Calculated properties

[r2SCAN] orthorhombic Fe1 Hf2 N5 Zr1 [Cmcm, orthorhombic]: cell volume = 410.0 Å³, number of atoms in the cell = 36
[r2SCAN] hexagonal lithium metagallate (LiGaO₂) [P6₃/mmc, hexagonal]: cell volume = 86.47 Å³, number of formula units Z = 2
[r2SCAN] Hf3ScGe4Sb4 [P-1]: cell volume (Z = 2) = 499.7 Å³
[rVV10] Cu2ZnSnS4 [P-42m]: cell volume (8 atoms) = 165.8 Å³, volume per atom = 20.73 Å³
[mBEEF] tetragonal Ir7 Pd1 Si4 [I4̄2m, tetragonal]: cell volume = 344.5 Å³, number of atoms in the cell = 24, volume per atom = 14.35 Å³
[r2SCAN] orthorhombic Fe3 La2 Si4 [Cmcm, orthorhombic]: cell volume (36 atoms) = 640.1 Å³
[r2SCAN] rhombohedral Ba6 Co2 N6 O1 [R3̄, rhombohedral]: cell volume (hexagonal axes, Z = 3) = 937.3 Å³, volume per atom = 20.83 Å³
[optB88-vdW] trigonal Ba2 Sr1 Te3 [P3̄m1, trigonal]: cell volume (Z = 1) = 247.1 Å³